Computed values

Crystal & Symmetry & Case & Functional & Remark & Result & experiment \\
\hline
Ti6Zn2AlIn3 & I4mm & - & OFR2 & - & theoretical VBM–CBM gap 0.00 eV & - \\
ordered GeSe$_{0.5}$S$_{0.5}$ & R3m, No. 160 & - & r²SCAN & - & n$_{o}$ 3.009; index of refraction for c-polarized light 2.637 & - \\
Sc$_{3}$Zn$_{2}$ & P4/mmm, No. 123 & - & r²SCAN & - & interband contribution to ε$_{2}$ at 3 eV 11; interband contribution to ε$_{2}$ at 5 eV 6.0 & - \\
ordered W$_{0.25}$Mo$_{0.75}$S$_{0.25}$Se$_{1.75}$ & P3m1, No. 156 & - & r²SCAN+D3(BJ) & - & V/N 20.1 Å³/atom & - \\
ferroelectric LiNbO$_{3}$ & - & $\mathrm{Ru_{Li}}$, 12.5% Ru-doped & mBJ & - & theoretical widest band gap in the vicinity of the Fermi level 2.009 eV; theoretical HOMO-LUMO gap 0.000 eV & undoped LiNbO3 (R3c): optical gap 3.79 eV \\
KTlTaBr$_{6}$ & P-31c, No. 163 & - & r²SCAN+rVV10 & - & J$_{s}$ 0.037 T & - \\
NH4Sb(PO4)F·H2O & P-1 & - & r²SCAN+rVV10 & - & formation energy relative to the convex hull 0.0 meV per atom; cohesion energy 4.13 eV/atom; crystal density 2.99 g/cc; formation energy with SOC -1.440 eV/atom & - \\
Ni$_{2}$PdSn$_{4}$ & R-3m, No. 166 & - & r²SCAN & - & interband contribution to ε$_{2}$ at 0.5 eV 52; interband contribution to ε$_{2}$ at 0.75 eV 28; interband contribution to ε$_{2}$ at 1 eV 26; interband contribution to ε$_{2}$ at 1.25 eV 21; interband contribution to ε$_{2}$ at 1.5 eV 18; interband contribution to ε$_{2}$ at 2 eV 21 & - \\
RbEuSb & P4/nmm & - & r²SCAN+rVV10 & - & J$_{s}$ 0.63 T & - \\
PbPo & F-43m, No. 216 & - & PBEsol+SOC & without LO-TO splitting & ω$_{max}$(Γ) 85 1/cm & - \\
CaPdUSe$_{3}$ & P2$_{1}$/m, No. 11 & - & r²SCAN & - & mean Bader effective charge Q$_{B}$ of Ca 1.51 e; mean Bader effective charge Q$_{B}$ of Pd -0.17 e; mean Bader effective charge Q$_{B}$ of U 1.87 e; mean Bader effective charge Q$_{B}$ of Se -1.07 e & - \\
Pt$_{2}$Al & I4/mmm, No. 139 & neutral $\mathrm{O_{i}}$, supercell size: 27 atoms & r²SCAN & - & displacement d$_{max}$ of the most displaced host atom 0.368 angstrom & - \\